Calculations on VWSi2 (P-6m2, #187) with GGA-PBEsol yield a lowest ω_opt(Γ) (< 0 if imaginary) of 172.4 cm⁻¹, a phonon-limited resistivity along the c axis at 300 K of 20.23 μΩ-cm and a 300 K electron mean free path of 5.665 nm. Calculations on wurtzite GaAs (P63mc) (-3% biaxial strain in the (11-20) plane) with r²SCAN yield a lowest ω_opt(Γ) (< 0 if imaginary) of 53.31 cm⁻¹. Calculations on LuInOSe2 (P4/nmm) (on the lattice of LaInOSe2) with GGA-PBEsol yield a lowest ω_opt(Γ) (< 0 if imaginary) of -32.25 cm⁻¹. Calculations on Rh7Au2 (P-31m) with SevenNet-l3i5 (machine-learned potential) yield a lowest ω_opt(Γ) (< 0 if imaginary) of 43.20 cm⁻¹. Calculations on BiGaTe3 (Cmc21) with PET-OMat-S+D3(BJ) (machine-learned potential) yield a lowest ω_opt(Γ) (< 0 if imaginary) of 14.95 cm⁻¹. Calculations on SrSnBr6 (Fm-3m) with DFT-LDA yield a lowest ω_opt(Γ) (< 0 if imaginary) of -36.79 cm⁻¹ and a birefringence Δn (ne − no) of 0.000. With SevenNet-0 (machine-learned potential), we obtain for MgPb3Se2Te2 (R3m, #160) ((10-10) plane strained biaxially by +2%, remaining dimensions unchanged) a lowest ω_opt(Γ) (< 0 if imaginary) of 27.58 cm⁻¹. Calculations on Sn2Zn3Te5 (C2/m, #12) with GGA-PBEsol yield a lowest ω_opt(Γ) (< 0 if imaginary) of -49.92 cm⁻¹. With GGA-PBEsol, we obtain for Sr4GeSeCl2 (P2/m) a lowest ω_opt(Γ) (< 0 if imaginary) of 50.23 cm⁻¹, an optical reflectivity at a wavelength of 589 nm of 24.87 %, a refractive index at 589 nm of 2.565, a 589 nm extinction coefficient of 0.973, a refractive index at 193 nm of 1.932 and a 193 nm extinction coefficient of 1.081. Calculations on Al2InMn (I4/mmm, #139) with PET-OMat-S (machine-learned potential) yield a lowest ω_opt(Γ) (< 0 if imaginary) of 90.64 cm⁻¹. Calculations on PdNiCo4Y6 (I4/mmm, #139) with GGA-PBEsol yield a lowest ω_opt(Γ) (< 0 if imaginary) of 65.84 cm⁻¹. With GGA-PBEsol, we obtain for NbInTlKTe4 (I222, #23) a lowest ω_opt(Γ) (< 0 if imaginary) of 18.53 cm⁻¹.